Computed values

[DFT-r2SCAN] Mg2Rh3Sc in P-3m1: energy above hull = 0.0 meV/atom, cohesive energy = 4.69 eV/atom, states at Fermi level = 0.40 per eV per atom, unenhanced Sommerfeld coefficient = 5.64 mJ/(mol K²), density = 7.28 g/cm³
[DFT-r2SCAN] InIr3Sn4Sr2 in P-4m2: energy above hull = 95 meV/atom, cohesive energy = 4.49 eV/atom, states at Fermi level = 0.60 per eV per atom, unenhanced Sommerfeld coefficient = 14.1 mJ/(mol K²), density = 9.50 g/cm³, formation energy with spin-orbit coupling = -0.434 eV/atom
[DFT-r2SCAN] RhTiZn4 in F-43m: energy above hull = 66 meV/atom, cohesive energy = 3.00 eV/atom, states at Fermi level = 0.73 per eV per atom, unenhanced Sommerfeld coefficient = 10.38 mJ/(mol K²), density = 8.28 g/cm³
[DFT-r2SCAN] Ni6Sc3Si2 in Im-3m: energy above hull = 16 meV/atom, cohesive energy = 5.19 eV/atom, states at Fermi level = 0.38 per eV per atom, unenhanced Sommerfeld coefficient = 9.9 mJ/(mol K²), density = 6.04 g/cm³
[r2SCAN+rVV10] Bi2La3Se in P-3m1: energy above hull = 16 meV/atom, cohesive energy = 5.03 eV/atom, states at Fermi level = 0.36 per eV per atom, unenhanced Sommerfeld coefficient = 5.04 mJ/(mol K²), density = 7.55 g/cm³, formation energy with spin-orbit coupling = -1.603 eV/atom
[DFT-r2SCAN] Cu3Ni2Sc in P6/mmm: energy above hull = 49 meV/atom, cohesive energy = 4.37 eV/atom, states at Fermi level = 0.45 per eV per atom, unenhanced Sommerfeld coefficient = 6.36 mJ/(mol K²), density = 7.46 g/cm³
[DFT-r2SCAN] CeMoN3 in Pnma: energy above hull = 0.0 meV/atom, cohesive energy = 5.90 eV/atom, states at Fermi level = 0.51 per eV per atom, unenhanced Sommerfeld coefficient = 5.95 mJ/(mol K²), density = 7.65 g/cm³
[DFT-r2SCAN] BiFe2Sc6 in Immm: energy above hull = 73 meV/atom, cohesive energy = 4.18 eV/atom, states at Fermi level = 0.63 per eV per atom, unenhanced Sommerfeld coefficient = 13.50 mJ/(mol K²), density = 5.09 g/cm³, formation energy with spin-orbit coupling = -0.190 eV/atom
[DFT-r2SCAN] Ca2NiP3Zn2 in P63/mmc: energy above hull = 31 meV/atom, cohesive energy = 3.64 eV/atom, states at Fermi level = 0.25 per eV per atom, unenhanced Sommerfeld coefficient = 4.80 mJ/(mol K²), density = 4.08 g/cm³
[DFT-r2SCAN] N2SnTi3 in P63/mmc: energy above hull = 33 meV/atom, cohesive energy = 5.88 eV/atom, states at Fermi level = 0.60 per eV per atom, unenhanced Sommerfeld coefficient = 8.52 mJ/(mol K²), density = 6.37 g/cm³, formation energy with spin-orbit coupling = -1.402 eV/atom
[DFT-r2SCAN] AgSc4 in C2/m: energy above hull = 65 meV/atom, cohesive energy = 3.85 eV/atom, states at Fermi level = 1.06 per eV per atom, unenhanced Sommerfeld coefficient = 12.45 mJ/(mol K²), density = 4.13 g/cm³
[DFT-r2SCAN] CuMnSe2 in P-4m2: energy above hull = 30 meV/atom, cohesive energy = 3.59 eV/atom, states at Fermi level = 0.43 per eV per atom, unenhanced Sommerfeld coefficient = 4.04 mJ/(mol K²), density = 5.17 g/cm³
[DFT-r2SCAN] Y3Pd3Ag2 in P63/mcm: energy above hull = 91 meV/atom, cohesive energy = 4.42 eV/atom, states at Fermi level = 0.66 per eV per atom, unenhanced Sommerfeld coefficient = 12.48 mJ/(mol K²), density = 7.74 g/cm³
[DFT-r2SCAN] CaCuP in I41md: energy above hull = 60 meV/atom, cohesive energy = 4.06 eV/atom, states at Fermi level = 0.26 per eV per atom, unenhanced Sommerfeld coefficient = 1.86 mJ/(mol K²), density = 4.04 g/cm³
[DFT-r2SCAN] RhSrTi in P4/nmm: energy above hull = 88 meV/atom, cohesive energy = 4.43 eV/atom, states at Fermi level = 0.99 per eV per atom, unenhanced Sommerfeld coefficient = 6.99 mJ/(mol K²), density = 5.00 g/cm³
[DFT-r2SCAN] Au4CaInY2 in R-3m: energy above hull = 52 meV/atom, cohesive energy = 4.13 eV/atom, states at Fermi level = 0.43 per eV per atom, unenhanced Sommerfeld coefficient = 8.16 mJ/(mol K²), density = 10.56 g/cm³, formation energy with spin-orbit coupling = -0.840 eV/atom
[DFT-r2SCAN] Au2Ca2InPd5 in P4/mbm: energy above hull = 45 meV/atom, cohesive energy = 4.00 eV/atom, states at Fermi level = 0.32 per eV per atom, unenhanced Sommerfeld coefficient = 7.6 mJ/(mol K²), density = 9.81 g/cm³, formation energy with spin-orbit coupling = -0.613 eV/atom
[DFT-r2SCAN] InLa3Li3Si2 in P-62m: energy above hull = 0.0 meV/atom, cohesive energy = 3.73 eV/atom, states at Fermi level = 0.28 per eV per atom, unenhanced Sommerfeld coefficient = 5.94 mJ/(mol K²), density = 4.49 g/cm³
[DFT-r2SCAN] Sc2Zn in Pnma: energy above hull = 0.0 meV/atom, cohesive energy = 3.47 eV/atom, states at Fermi level = 0.37 per eV per atom, unenhanced Sommerfeld coefficient = 2.64 mJ/(mol K²), density = 4.21 g/cm³
[DFT-r2SCAN] CoNi2 in C2/m: energy above hull = 28 meV/atom, cohesive energy = 4.67 eV/atom, states at Fermi level = 0.98 per eV per atom, unenhanced Sommerfeld coefficient = 6.93 mJ/(mol K²), density = 9.24 g/cm³
[DFT-r2SCAN] NiPd6Zn2 in Fmmm: energy above hull = 19 meV/atom, cohesive energy = 3.89 eV/atom, states at Fermi level = 0.45 per eV per atom, unenhanced Sommerfeld coefficient = 9.54 mJ/(mol K²), density = 10.84 g/cm³
[DFT-r2SCAN] AgMg6Pt5 in P2/m: energy above hull = 7 meV/atom, cohesive energy = 4.26 eV/atom, states at Fermi level = 0.22 per eV per atom, unenhanced Sommerfeld coefficient = 6.2 mJ/(mol K²), density = 10.76 g/cm³, formation energy with spin-orbit coupling = -0.763 eV/atom
[DFT-r2SCAN] CoIr5V6 in C2/m: energy above hull = 49 meV/atom, cohesive energy = 6.20 eV/atom, states at Fermi level = 0.52 per eV per atom, unenhanced Sommerfeld coefficient = 14.6 mJ/(mol K²), density = 13.63 g/cm³, formation energy with spin-orbit coupling = -0.498 eV/atom
[DFT-r2SCAN] ClO2Pu2 in P-3m1: energy above hull = 0.0 meV/atom, cohesive energy = 5.74 eV/atom, states at Fermi level = 0.55 per eV per atom, unenhanced Sommerfeld coefficient = 6.50 mJ/(mol K²), density = 9.67 g/cm³, formation energy with spin-orbit coupling = -2.966 eV/atom